LDA run on CoB (space group P-6m2) finished: unit cell volume (Z = 1) = 15.88 Å³, volume per atom = 7.939 Å³
r²SCAN run on LiNiRhTa (space group I-4m2) finished: unit cell volume = 106.9 Å³, number of atoms in the cell = 8
r2SCAN+D3(BJ) run on LiO2P (space group P2_1/m) finished: unit cell volume = 90.09 Å³, number of atoms in the cell = 8
BLYP run on monoclinic Cu6Sn5 finished: unit cell volume (Z = 4) = 876.9 Å³, volume per atom = 19.93 Å³